First-principles data

When triclinic C4H6CdO6 [P-1] is calculated with r2SCAN+rVV10, the field gradient Vzz (Cd) is 7.94 ×10²¹ V/m² and the field gradient's asymmetry (Cd) is 0.23.
We ran r2SCAN on La6CoIr2Pd [R3] and found that its field gradient Vzz (Co) is -1.92 ×10²¹ V/m², its field gradient's asymmetry (Co) is 0.00, its quadrupole coupling size (Co) is 19.5 MHz, its highest NQR line (Co) is 4.18 MHz, its field gradient Vzz (Pd) is -6.63 ×10²¹ V/m² and its field gradient's asymmetry (Pd) is 0.00.
When monoclinic Ni5(TeO3)4Cl2 [C2/c] is calculated with r2SCAN+U+rVV10, the field gradient Vzz (Cl) is -6.38 ×10²¹ V/m², the field gradient's asymmetry (Cl) is 0.84, the quadrupole coupling size (Cl) is 12.6 MHz and the highest NQR line (Cl) is 7.00 MHz.
When La2Ti2O7 [C2/m] is calculated with r2SCAN, the field gradient Vzz (La) is -15.9 ×10²¹ V/m², the field gradient's asymmetry (La) is 0.88, the quadrupole coupling size (La) is 79.2 MHz, the highest NQR line (La) is 15.6 MHz, the field gradient Vzz (Ti) is 2.55 ×10²¹ V/m² and the field gradient's asymmetry (Ti) is 0.52.
We ran r2SCAN on triclinic LaIrO5 [P-1] and found that its field gradient Vzz (La) is 5.72 ×10²¹ V/m², its field gradient's asymmetry (La) is 0.03, its quadrupole coupling size (La) is 28.5 MHz and its highest NQR line (La) is 6.10 MHz.
When orthorhombic Y3RhO [Cmcm] is calculated with r2SCAN, the field gradient Vzz (Rh) is 5.64 ×10²¹ V/m², the field gradient's asymmetry (Rh) is 0.11, the field gradient Vzz (O) is 1.70 ×10²¹ V/m², the field gradient's asymmetry (O) is 0.36, the quadrupole coupling size (O) is 1.05 MHz and the highest NQR line (O) is 0.308 MHz.
We ran r2SCAN+rVV10 on monoclinic Ag2CdSnS4 [Pm] and found that its field gradient Vzz (Cd) is 9.12 ×10²¹ V/m², its field gradient's asymmetry (Cd) is 0.96, its field gradient Vzz (Sn) is -11.6 ×10²¹ V/m² and its field gradient's asymmetry (Sn) is 0.36.
When tetragonal YSc4Mg15 [P4/mmm] is calculated with r2SCAN, the field gradient Vzz (Y) is 1.12 ×10²¹ V/m² and the field gradient's asymmetry (Y) is 0.00.
When orthorhombic AgCrSnS4 [Imma] is calculated with r2SCAN, the field gradient Vzz (Ag) is -3.26 ×10²¹ V/m², the field gradient's asymmetry (Ag) is 0.89, the field gradient Vzz (Cr) is -0.75 ×10²¹ V/m², the field gradient's asymmetry (Cr) is 0.01, the quadrupole coupling size (Cr) is 2.72 MHz and the highest NQR line (Cr) is 1.36 MHz.
We ran r2SCAN on orthorhombic Cu4GaGe [Imma] and found that its field gradient Vzz (Ga) is -4.37 ×10²¹ V/m², its field gradient's asymmetry (Ga) is 0.80, its quadrupole coupling size (Ga) is 18.1 MHz, its highest NQR line (Ga) is 9.94 MHz, its field gradient Vzz (Ge) is 10.8 ×10²¹ V/m² and its field gradient's asymmetry (Ge) is 0.82.
When monoclinic CsCdMnCl6 [C2] is calculated with r2SCAN+U+rVV10, the field gradient Vzz (Cs) is -6.78 ×10²¹ V/m², the field gradient's asymmetry (Cs) is 0.09, the quadrupole coupling size (Cs) is 0.563 MHz, the highest NQR line (Cs) is 0.120 MHz, the field gradient Vzz (Cd) is -5.57 ×10²¹ V/m² and the field gradient's asymmetry (Cd) is 0.67.
When monoclinic NaTl3U2S6 [C2/m] is calculated with r2SCAN+rVV10, the field gradient Vzz (Na) is 0.70 ×10²¹ V/m², the field gradient's asymmetry (Na) is 0.11, the quadrupole coupling size (Na) is 1.76 MHz and the highest NQR line (Na) is 0.881 MHz.